Computed values

According to vdW-DF-cx, scandium monoselenide (P6_3/mmc) has a unit cell volume (8 atoms) of 159.3 Å³ and a volume per atom of 19.91 Å³.